Task: estimate the r²SCAN+rVV10 result for MnGe2Te4 in R-3m.
Answer: Mn root mean square displacement (1D RMSD) at 298 K 0.106 Å, Ge root mean square displacement (1D RMSD) at 298 K 0.122 Å and Te root mean square displacement (1D RMSD) at 298 K 0.111 Å